DFT (PBE) run on ScGa2 (Imma) finished: total spin moment per formula unit = 0.00 μB
HSE06 hybrid DFT run on GaHf3Co4 (Im-3m, cubic) (remark: another spin order may be lower) finished: total spin moment per formula unit = 3.15 μB
r2SCAN+rVV10 run on CaRb4Sb2 (R-3m, rhombohedral) finished: total spin moment per formula unit = 0.00 μB
AM05 run on InCo2FeN (P4/mmm, tetragonal) finished: total spin moment per formula unit = 3.10 μB